{"compound": "In2BSb3", "space_group": "P3m1", "method": "DFT-PBEsol", "unit cell volume (12 atoms) [Å³]": 345.5}
{"compound": "ScTa2V", "space_group": "Pmm2", "method": "DFT-PBE", "cell volume (4 atoms) [Å³]": 72.94}
{"compound": "silver nitrite", "space_group": "Imm2", "method": "r2SCAN+D3(BJ)", "unit cell volume [Å³]": 103.4, "number of atoms in the cell": 8, "volume per atom [Å³]": 12.92}
{"compound": "ZnGe2O5", "space_group": "P21/c", "method": "DFT-r2SCAN", "conventional cell volume (Z = 4) [Å³]": 382.4}